Calculated properties

With DFT (r2SCAN), we obtain for In4Al3P5Bi2 (space group R3m) a volume of 21.5 Å³ per atom.

Calculations on NaNi(SO4)F·2H2O (space group P2_1/m) with r²SCAN+U yield a nearest neighbours (H–O) of 0.98 Å, a nearest neighbours (S–O) of 1.46 Å, a nearest neighbours (Ni–F) of 1.98 Å and a nearest neighbours (Na–F) of 2.22 Å.

Calculations on Na4Tl3InO8 (space group R-3m) with r²SCAN shifted to the HSE06 gap yield a calculated onset above band gap of 0.70 eV, an onset of direct absorption at 10 per μm of 3.32 eV, a direct absorption at 589 nm of 0.00 per μm and an efficiency of an ideal solar cell 0.5 μm thick by direct absorption of 7.8 %.

Calculations on Te vacancy in Te2O5 (space group P21) with hybrid DFT (HSE06) (remark: further charges may be stable) yield a transition level above valence band (+2/+1) of 1.58 eV, a transition level below conduction band (+2/+1) of 1.59 eV, a transition level above valence band (+1/0) of 1.77 eV, a transition level below conduction band (+1/0) of 1.40 eV, a transition level above valence band (0/-1) of 2.12 eV and a transition level below conduction band (0/-1) of 1.05 eV.

Calculations on Ni5O8 (space group C2/m) with hybrid DFT (HSE06) yield a sizes of the largest moments within atomic spheres (Ni) of 1.65 μB.

Calculations on MgPt6Al (space group P4/mmm) with hybrid DFT (HSE06) yield a lowest optical phonon at the zone centre (negative if imaginary) of 75.56 cm⁻¹.

Calculations on europium(III) chloride (space group P6_3/m) with DFT-PBEsol yield a volume of 24.2 Å³ per atom.

Calculations on MgZr2Ga2 (space group P4/mbm) with DFT (r2SCAN) yield a field gradient Vzz (Mg) of 0.41 ×10²¹ V/m², a field gradient's asymmetry (Mg) of 0.00, a quadrupole coupling size (Mg) of 1.96 MHz, a highest NQR line (Mg) of 0.588 MHz, a field gradient Vzz (Zr) of 6.97 ×10²¹ V/m² and a field gradient's asymmetry (Zr) of 0.54.

With hybrid DFT (HSE06), we obtain for a random alloy of Cu0.125Ag0.875AlSe2 (space group I-42d) a calculated band gap with spin-orbit coupling of 2.21 eV and a calculated gap bowing of 0.59 eV.

Calculations on Cs2PuCl4 (space group I4/mmm) with r²SCAN+rVV10 yield a nearest neighbours (Pu–Cl) of 2.77 Å and a nearest neighbours (Cs–Cl) of 3.38 Å.

Calculations on Nb10Ge6B (space group P-31m) with DFT (r2SCAN) yield a quadrupole coupling size (B) of 0.310 MHz and a highest NQR line (B) of 0.155 MHz.

Calculations on hafnium tetrafluoride (space group P2_1/c) with DFT (r2SCAN) yield a bulk over shear modulus of 2.37, a longitudinal sound speed of 4.91 km/s, a transverse sound speed of 2.55 km/s, a mean sound speed of 2.86 km/s, a Debye temperature of 374 K and a minimum lattice thermal conductivity of 1.1 W/(m K).

Calculations on the (001) face of Hf5C4N (space group I4/m) (d_slab = 6.9 Å) with DFT-PBEsol yield a work function of 3.45 eV.

With r²SCAN + SOC, we obtain for Ni5Pd (space group Cmmm) a spin magnetisation of 0.70 T.

Calculations on pyrite-type lead dioxide with DFT (r2SCAN) yield a rms displacement along one axis at 298 K (Pb) of 0.072 Å and a rms displacement along one axis at 298 K (O) of 0.099 Å.

Calculations on CuSF (space group C2/m) with HISS+SOC yield a density of states within about 0.4 eV of the Fermi level of 0.268 states/eV per atom.